Calculated properties

monoclinic Mn₃Fe(PO₄)₄ (space group No. 6) was studied in r²SCAN+U, where its formation energy relative to the convex hull equals 14 meV/atom and its calculated density equals 3.62 g cm⁻³.
triclinic C₁₀H₂₀CuN₂O₄ (space group No. 1) was studied in r²SCAN+rVV10, where its formation energy relative to the convex hull equals 96 meV/atom, its atomisation energy per atom equals 4.41 eV per atom and its calculated density equals 1.72 g cm⁻³.
Within r2SCAN, monoclinic barium tungstate (space group No. 11) is found to have a formation energy relative to the convex hull of 85 meV/atom, an atomisation energy per atom of 6.35 eV per atom, a calculated density of 7.13 g cm⁻³ and a formation energy with SOC of -2.781 eV per atom. In the lab, BaWO4 (I41/a) shows a formation enthalpy of -402 kcal/mol, or -2.91 eV/atom (298 K). In the lab, BaWO4 (tetragonal, I41/a) shows a density of 6.4 g/cm³.
Within r2SCAN, tetragonal CaCm₂S₄ (space group No. 122) is found to have a formation energy relative to the convex hull of 18 meV/atom, an atomisation energy per atom of 5.37 eV per atom, a calculated density of 7.17 g cm⁻³, a M_tot of 0.00 μB per formula unit and a formation energy with SOC of -2.285 eV per atom.
Within r²SCAN+U+rVV10, Mo2Br8Cl (space group C2/m) is found to have a formation energy relative to the convex hull of 175 meV/atom and a calculated density of 3.88 g cm⁻³.
tetragonal AgCuVO₄ (space group No. 82) was studied in r²SCAN+U, where its formation energy relative to the convex hull equals 62 meV/atom and its calculated density equals 4.87 g cm⁻³.
triclinic C₁₂H₈ClNO₅S (space group No. 2) was studied in r²SCAN+rVV10, where its formation energy relative to the convex hull equals 401 meV/atom, its atomisation energy per atom equals 5.01 eV per atom and its calculated density equals 1.73 g cm⁻³.
Within r²SCAN+U, cubic K₄UTa₃O₁₂ (space group No. 229) is found to have a formation energy relative to the convex hull of 29 meV/atom and a calculated density of 6.94 g cm⁻³.